r²SCAN+U gives Cu2MgMn4(PO4)6 (space group P1) a net moment of 14.00 μB/formula unit.
r²SCAN+rVV10 gives F35 N2 O1 P7 (space group P3m1, #156) a net moment per formula unit of 0.00 μB.
LDA+U gives perovskite GdScO<sub>3</sub> (remark: other calculations of this phase find no net moment) a net magnetic moment of 7.0 μB/formula unit.
r²SCAN+U predicts that I1 Li1 Mn1 O6 (space group R3, #146) has a magnetic moment of 3.00 μB per formula unit.
DFT (r2SCAN) gives 6H-Ba<sub>4</sub>Ta<sub>2</sub>O<sub>9</sub> (space group P6<sub>3</sub>/m, #176) a net magnetic moment of 0.00 μB per formula unit.
r²SCANh gives Dy12 Ge5 S28 (space group P1, #1) (remark: 4f moments left out) a magnetic moment per formula unit of 0.00 μB.
DFT (r2SCAN) predicts that O6 Ru1 Ti2 (space group P4<sub>2</sub>/mnm, #136) has a magnetic moment of 0.00 μB/formula unit.
r²SCAN+rVV10 predicts that HfTiSe (space group P4/nmm) has a magnetic moment per formula unit of 0.00 μB.
r²SCAN+rVV10 gives Al2 Cr1 S4 (space group P4<sub>2</sub>/mcm, #132) a net moment of 0.00 μB per formula unit.
AM05 predicts that Mn1 Sn1 (space group P2<sub>1</sub>3, #198) (remark: another spin order may be lower) has a magnetic moment of 3.00 μB per formula unit.
r²SCAN+rVV10 gives LiSn2As2 (space group R-3m) a magnetic moment of 0.00 μB/formula unit.
DFT (r2SCAN) gives B1 Be7 Os2 Si2 (space group R3m, #160) a total magnetic moment of 0.00 μB/formula unit.
DFT (LDA) predicts that Co7 Cu1 (space group Imm2, #44) (remark: another spin order may be lower) has a total spin moment per formula unit of 10.82 μB.
DFT (r2SCAN) gives Co2 Mn2 Pd1 Sb2 (space group P-4m2, #115) a total spin moment of 10.7 μB per formula unit.
DFT (r2SCAN) predicts that β-LiGaO<sub>2</sub> has a total spin moment of 0.00 μB/formula unit.
DFT (r2SCAN) predicts that Ga5 La3 O14 Sn1 (space group P321, #150) has a total spin moment of 0.00 μB per formula unit.